Formula & Symmetry & Case & Method & Remark & ω_max(Γ) [1/cm] \\
\hline
NaAg2 & #227 & - & DFT (PBEsol) & without LO-TO splitting & 221 \\
hexagonal close-packed rhenium & - & (0001)-plane biaxial strain: -2.4% & EAM (force field) & without LO-TO splitting & 250 \\
RbSnAs & #186 & - & DFT (LDA) & without LO-TO splitting & 219 \\
TiMo & Pm-3m & - & MACE-MPA-0 (machine-learned potential) & without LO-TO splitting & 218 \\